First-principles data

- tetragonal FeOsSc<sub>4</sub>Tl<sub>2</sub> (space group #123): r²SCAN density 8.80 g/cm³, energy above competing phases 57 meV/atom, cohesive energy 4.47 eV/atom, states at Fermi level 0.50 per eV per atom
- tetragonal CaSn (space group #123): r²SCAN volume 27.7 Å³/atom